DFT results

Within DFT-r2SCAN, the (010) surface of Nb8 O14 Sr1 (Pbam) (a half-occupied layer of O termination above O, from the bulk band edges) is found to have an E_vac − E_CBM of 5.4 eV.
An Y dopant on a Sn site paired with a F dopant on an O site in α-SnO (P4/nmm) was studied in DFT-HSE06 (remark: F_O–Y_Sn(+2) has rearranged away from the named sites; F_O–Y_Sn(0) has rearranged away from the named sites), where its E(0/2+) - E_VBM equals 0.32 eV.
SrMnO3 (Pm-3m) (ion: H, by: interstitial, directions: 3) was studied in a search for hops corrected in HSE06 (with a learned potential, which alone relaxed some or all structures), where its Em (H_i, 3D, HSE06) equals 0.26 eV.
Co3 N1 Pd1 (Pm-3m) was studied in PBEsol+DMFT, where its calculated bandgap energy equals 0.0 eV.
Al2 As3 Ga3 N2 (I-4m2) was studied in HSEsol, where its calculated bandgap energy equals 0.0 eV.
Within DFT-r2SCAN, Ag1 B2 Cu1 F8 (P-3m1) is found to have an electric field gradient Vzz at B of -0.26 ×10²¹ V/m², a η of the EFG at B of 0.00, a magnitude of e²qQ/h at the B site of 0.258 MHz and a frequency of the uppermost B NQR line of 0.129 MHz.
A sheet of As1 Cu1 F5 (C2/c) (1L) was studied in r²SCAN+D3(BJ) (remark: not the ground state), where its hole effective mass (harmonic mean over directions) equals 1.461 m0 and its largest local spin magnetic moment μ_spin equals 0.783 μ_B.
Within DFT-HSE06, a random alloy of Cd0.375Mg0.625GeAs2 (I-42d) is found to have a calculated bandgap energy of 1.2 eV.
Within r²SCAN+rVV10, Cl2 Cs1 Cu2 I1 (P21/m) is found to have an elastic modulus c44 of 15.4 GPa, an elastic modulus c55 of 7.5 GPa, an elastic modulus c66 of 12.1 GPa, an elastic modulus c15 of 1.1 GPa, an elastic modulus c25 of 1.8 GPa and an elastic modulus c35 of 3.7 GPa.
K2 Ni1 O2 (I4/mmm) (temperature: 300, mass of: O, mass: 64.0) was studied in Boltzmann equation in r²SCAN+U, with O's mass set to 64 (remark: without scattering by spins), where its κ_lat,b(300 K) from r²SCAN+U BTE calculations with the mass of one atomic species changed equals 2.46 W/(m·K) and its κph ∥ c (300 K, phonon BTE, r2SCAN+U, mass of one atomic species changed) equals 2.64 W/(m·K).
Within DFT-r2SCAN, Co5Ga3 (Cmmm) is found to have a logarithmic volume derivative of the magnetic moment of 0.69 and an incompressibility K of 189 GPa.
Within DFT-r2SCAN, half-Heusler HoPtSb is found to have a root-mean-square displacement of Ho along one axis at 0 K of 0.031 Å, a root-mean-square displacement of Pt along one axis at 0 K of 0.032 Å and a root-mean-square displacement of Sb along one axis at 0 K of 0.034 Å.
Within r²SCAN+rVV10 with HSE06 band edges, Ag vacancy in AgMg2InSe4 (Cm) (in the growth that favours it most) is found to have a formation energy for EF in the middle of the band gap of 0.50 eV.
Within r²SCAN+rVV10, Cd2AsBr (I-42d) is found to have a shear modulus of elasticity of 8 GPa and a Young modulus of 23 GPa.
Within DFT-r2SCAN, Cs2 F6 Tc1 (P-3m1) (at 300 kelvin) is found to have a median free path of the heat carriers of 5.7 nm, a median velocity of the phonons responsible for heat conduction of 1.5 km/s and a κ-weighted median phonon relaxation time of 3.6 ps.
Within r²SCAN+rVV10, Au1 F6 Si1 (P-1) (at 300 kelvin) is found to have a CV of 2.64 MJ/(m³ K).